Calculated properties

r²SCAN predicts that the (100) surface of barium pyroarsenate [P-1] has a specific surface energy of 0.46 J/m².
Monte Carlo on r2SCAN's valleys gives zinc aluminum telluride [I-4] (bands: r2scan, direction: fastest, kelvin: 300, field: 100, length: 50) a longitudinal electron mobility (∥ E, Monte Carlo) of 150 cm2/V·s.
r2SCAN+rVV10 gives Ba6SbI3Br2 [C2/m] a Sb-site V_zz of -0.31 ×10²¹ V/m², an asymmetry parameter η of the Sb EFG tensor of 0.28, an absolute value of the nuclear quadrupole coupling constant of antimony of 4.06 MHz, a highest zero-field quadrupole resonance frequency of the Sb nuclei of 1.20 MHz, a Br-site V_zz of 1.24 ×10²¹ V/m² and an asymmetry parameter η of the Br EFG tensor of 0.17.
r2SCAN+rVV10 predicts that KFeSeS [C2] has a ⟨q_Bader⟩(K) of 0.83 e, a ⟨q_Bader⟩(Fe) of 1.01 e, a ⟨q_Bader⟩(Se) of -0.88 e and a ⟨q_Bader⟩(S) of -0.97 e.
r²SCAN predicts that CuMg(SeO4)2 [P21/c] (at T = 300 K) has a percentage ratio of third-order to harmonic forces under classical thermal sampling of 15, a 4ph percentage of the scattering rate of heat-carrying modes of 12 and a percentage contribution of tunneling to thermal conductivity of 9.
r2SCAN with HSE06 band edges gives the Li_Mg defect in calcium magnesium pyrophosphate [P-1] (growth conditions giving the lowest defect formation energy) (remark: further charges may be stable) an E_f(q = 0, E_F = E_VBM) of 1.39 eV and an E_f(q = -1, E_F = E_VBM) of 3.22 eV.
r²SCAN gives La4Zn3In [R-3m] a reflectance at 450 nm of 61 %, a reflectance at 550 nm of 62 %, a reflectance at 633 nm of 58 % and a reflectance at 650 nm of 58 %.
r²SCAN gives YSnSi [Cmcm] an Y-site V_zz of -1.62 ×10²¹ V/m², an asymmetry parameter η of the Y EFG tensor of 0.87, a Sn-site V_zz of -17.8 ×10²¹ V/m², an asymmetry parameter η of the Sn EFG tensor of 0.27, a Si-site V_zz of -2.90 ×10²¹ V/m² and an asymmetry parameter η of the Si EFG tensor of 0.31.
DD-RSH-CAM predicts that the N_O defect in Ba2CaPd3O6 [Fmmm] (Wyckoff position 16m (0, 0.12, 0.19)) has an ε(0/-1) − E_v of 2.26 eV and an E_c − ε(0/-1) of 1.83 eV.
r2SCAN with HSE06 band edges predicts that the La_Ba defect in BaLa2O4 [Fd-3m] (remark: further charges may be stable) has an unpaired-electron count n_unp at a net charge of +1 of 0.00 and an unpaired-electron count n_unp at a net charge of 0 of 1.
r²SCAN predicts that MgCdPtO4 [Imma] has an average volume per atom of 12.1 Å³/atom.
HSE06 gives cubic spinel zinc indate a computed smallest direct gap of 2.97 eV.
HSE06 gives Ni3RhCu [P21/m] a computed band-gap energy of 0.00 eV.
r2SCAN+rVV10 gives C32H24N2O2 [P-1] an average volume per atom of 9.1 Å³/atom.
r²SCAN gives La2Sc2CSb2 [I4/mmm] a magnetic moment of 0.17 Bohr magnetons per atom.
HSE06 predicts that C10H14Cl2CoN2O2 [P-1] has a computed band-gap energy of 4.34 eV.